Computed values

We ran r2SCAN shifted to the HSE06 gap on Li3Mg2OsO6 in C2/m, monoclinic and found that its long-wavelength index of refraction is 2.01, its optical dielectric constant is 4.02, its index of refraction at 589 nm is 2.09, its long-wavelength refractive-index anisotropy is 0.095, its refractive-index anisotropy at 589 nm is 0.131 and its constringence is 13.

We ran r2SCAN+U shifted to the HSE06 gap on Nd2Co(SO4)2(TeO3)2 in P-1 and found that its long-wavelength index of refraction is 1.81, its optical dielectric constant is 3.27, its index of refraction at 589 nm is 1.83, its long-wavelength refractive-index anisotropy is 0.083, its refractive-index anisotropy at 589 nm is 0.092 and its constringence is 42.